Simulation summary

Calculations on Ca₂AcPI₄ [P2₁/m, monoclinic] with r²SCAN yield a volume of the conventional unit cell of 636.8 Å³ and a number of atoms in the cell of 16. With r²SCAN, we obtain for Mn9CoAl10 [P4/m] a volume of the conventional unit cell (Z = 1) of 274.0 Å³ and a volume per atom of 13.70 Å³. With r²SCAN, we obtain for Ru₂BeSi [Fm3̄m, cubic] a volume of the conventional unit cell (Z = 4) of 184.0 Å³. Calculations on In₂AlPSb₂ [I4̄m2, tetragonal] with GGA-PBEsol yield a volume of the conventional unit cell (Z = 2) of 355.0 Å³. Calculations on AlGaSSe₂ [Cc, monoclinic] with HSE yield a volume of the conventional unit cell of 490.6 Å³, a number of formula units Z of 4 and a volume per atom of 24.53 Å³. With GGA-PBE, we obtain for Zn₆WO₈ [Fm3̄m, cubic] a volume of the conventional unit cell (Z = 4) of 689.7 Å³. With GGA-PBEsol, we obtain for Y₃NpSb₄ [Pm3̄m, cubic] a volume of the conventional unit cell of 228.9 Å³ and a number of atoms in the cell of 8. Calculations on AgSbF₇ [Pnma, orthorhombic] with r²SCAN yield a volume of the conventional unit cell (Z = 4) of 573.5 Å³. With r²SCAN, we obtain for La₃V₄O₁₂ [I4/mmm, tetragonal] a volume of the conventional unit cell (Z = 4) of 905.9 Å³ and a volume per atom of 11.92 Å³. With r²SCAN, we obtain for BaAgNpN₃ [Cmcm, orthorhombic] a volume of the conventional unit cell (Z = 4) of 420.0 Å³. With GGA-PBEsol, we obtain for ordered Mg₀.₅Zn₀.₅InSn [Ibam, orthorhombic] a volume of the conventional unit cell of 578.4 Å³, a number of atoms in the cell of 24 and a volume per atom of 24.10 Å³. With r²SCAN+rVV10, we obtain for Cu₅AlO₃S [P1, triclinic] a volume of the conventional unit cell (Z = 8) of 918.4 Å³.